Simulation summary

| Formula | Symmetry | Method | Remark | Result |
|---|---|---|---|---|
| CaTc2O8 | P-3m1 | HSE06+D3 | doubtful: it relaxed to a cell whose proportions differ from the given one's by over 8% | unit-cell volume (11 atoms) 185.1 Å³; volume per atom 16.83 Å³ |
| hexagonal Mg4IrNiIn2 | P-6m2, #187 | HSE06 | - | unit-cell volume 151.3 Å³; number of formula units Z 1 |
| rhombohedral ordered MgS0.8Te0.2 | R3m, #160 | r2SCAN+D3(BJ)-ATM | - | unit-cell volume (hexagonal axes) 729.7 Å³; number of atoms in the cell 30 |
| monoclinic Pr4O5Se | Pm, #6 | r²SCAN | - | unit-cell volume 183.8 Å³; number of formula units Z 1; volume per atom 18.38 Å³ |
| Cu3Ga | Pmmn | PET-OMAD-S (machine-learned potential) | - | unit-cell volume 96.11 Å³; number of atoms in the cell 8 |
| orthorhombic Cs3Fe2O4 | Immm, #71 | r2SCAN+rVV10 | - | unit-cell volume (18 atoms) 424.4 Å³; volume per atom 23.58 Å³ |
| cubic LuIr2 | Fd-3m, #227 | PBE+D3 | - | unit-cell volume 413.0 Å³; number of atoms in the cell 24 |
| monoclinic ScVCO2 | P21/m, #11 | r2SCAN+rVV10 | - | unit-cell volume 105.2 Å³; number of formula units Z 2 |
| monoclinic Rb2BeO2 | C2/m, #12 | r²SCAN | - | unit-cell volume (20 atoms) 398.0 Å³ |
| CsNbF6 | P63/mmc | HSE06 | - | unit-cell volume 480.3 Å³; number of formula units Z 2 |
| cubic WO3 (tungstic oxide) | I-43m, #217 | r²SCAN | - | unit-cell volume 445.8 Å³; number of formula units Z 8; volume per atom 13.93 Å³ |
| ilmenite CdTiO3 | R-3 | HSE06 | - | unit-cell volume (hexagonal axes) 353.4 Å³; number of atoms in the cell 30; volume per atom 11.78 Å³ |
| tetragonal ZnWO4 (zinc tungsten oxide) | I41/a, #88 | PET-OMat-S (machine-learned potential) | - | unit-cell volume (Z = 4) 279.8 Å³ |
| trigonal Lu2YC | P-3m1, #164 | r2SCAN+D4 | - | unit-cell volume (8 atoms) 187.8 Å³ |
| rhombohedral ScAs3Se6 | R-3m, #166 | r2SCAN+rVV10 | - | unit-cell volume (hexagonal axes) 677.4 Å³; number of formula units Z 3 |
| NaSnBi | P63mc | HSE06 | - | unit-cell volume 201.5 Å³; number of atoms in the cell 6 |
| LaYAl2O6 | I-42m | PBEsol | - | unit-cell volume 208.9 Å³; number of formula units Z 2 |
| orthorhombic Mg6CuHg4 | Ibam, #72 | r²SCAN | - | unit-cell volume (Z = 4) 907.7 Å³ |
| rock-salt PbTe | Fm-3m | PET-OMAD-S (machine-learned potential) | - | unit-cell volume 267.1 Å³; number of formula units Z 4 |
| tetragonal Rh2NiGa | P4/mmm, #123 | r²SCAN | - | unit-cell volume (Z = 1) 51.88 Å³; volume per atom 12.97 Å³ |
| orthorhombic LiInTaP3 | Ama2, #40 | PBEsol | - | unit-cell volume 527.5 Å³; number of formula units Z 4 |
| monoclinic Y5Se6 | C2/m, #12 | r²SCAN | - | unit-cell volume 565.6 Å³; number of formula units Z 2 |
| TlBa5I5 | C2/m | r2SCAN+rVV10 | - | unit-cell volume 1050 Å³; number of atoms in the cell 22 |
| UNb3O10 | Fddd | r2SCAN+U | - | unit-cell volume (Z = 8) 1520 Å³ |
| tetragonal Sc4AlN5 | I4/mmm, #139 | revPBE | - | unit-cell volume 223.4 Å³; number of formula units Z 2 |
| LiF (lithium fluoride) | - | PBE | - | unit-cell volume (Z = 4) 67.32 Å³ |
| triclinic CsPH | P1, #1 | r²SCAN | - | unit-cell volume (Z = 2) 196.4 Å³ |
| MnFeB8 | P2/m | HSE06 | - | unit-cell volume (10 atoms) 70.59 Å³ |
| hcp cadmium metal | P63/mmc, #194 | PET-OMAD-S (machine-learned potential) | - | unit-cell volume (2 atoms) 41.93 Å³ |
| inverse Heusler Fe2CoSi | F-43m, #216 | r²SCAN | - | unit-cell volume 172.5 Å³; number of formula units Z 4; volume per atom 10.78 Å³ |
| tetragonal YHf2N3 | I4/mmm, #139 | PBEsol | - | unit-cell volume (Z = 2) 146.6 Å³; volume per atom 12.22 Å³ |
| tetragonal LiSr2FeN2 | P42/mmc, #131 | r²SCAN | - | unit-cell volume 433.9 Å³; number of atoms in the cell 24 |